crystal, space group, method, result
C₂ZnN₂, No. 122, PET-OMat-S+D3(BJ) (machine-learned potential), cell volume (Z = 8) 832.0 Å³; volume per atom 20.80 Å³
Hf3ZrCN3, P4/mmm, r²SCAN, cell volume 95.67 Å³; number of formula units Z 1; volume per atom 11.96 Å³
WVSb, No. 129, r²SCAN, cell volume (6 atoms) 113.8 Å³
BiFe₂SbO₈, No. 71, GGA-PBEsol, cell volume 267.5 Å³; number of formula units Z 2
Cd₃MgCsAs₃, No. 25, r2SCAN+rVV10, cell volume 216.4 Å³; number of formula units Z 1
HfN, No. 187, PET-OMAD-S (machine-learned potential), cell volume (Z = 1) 23.37 Å³; volume per atom 11.68 Å³
Sc₂SiS, No. 166, r2SCAN+rVV10, cell volume (hexagonal axes) 228.2 Å³; number of atoms in the cell 12
CsCl-type RuSi, Pm-3m, GGA-PBE, cell volume 25.29 Å³; number of atoms in the cell 2
AlRh₃Sm₃, No. 63, r²SCAN, cell volume (Z = 4) 594.7 Å³
AlHg₂Pd₂, No. 65, r²SCAN, cell volume (10 atoms) 175.3 Å³
KAsF6, P-3, r2SCAN+rVV10, cell volume (Z = 7) 925.7 Å³; volume per atom 16.53 Å³
Co₅IrMoTa, No. 38, SevenNet-0 (machine-learned potential), cell volume (Z = 2) 197.4 Å³; volume per atom 12.34 Å³
BiBaHg, No. 187, GGA-PBE, cell volume 109.3 Å³; number of formula units Z 1
InB₃As₂Sb₂, No. 160, LDA, "cell volume (hexagonal axes, 24 atoms) 445.7 Å³"
V10Si6P, P-31m, r²SCAN, cell volume (17 atoms) 218.6 Å³; volume per atom 12.86 Å³
cubic CoO, No. 225, "PET-OMATPES (a learned potential that was trained on r2SCAN), at its own relaxed structure and not DFT's", cell volume 74.56 Å³; number of formula units Z 4; volume per atom 9.320 Å³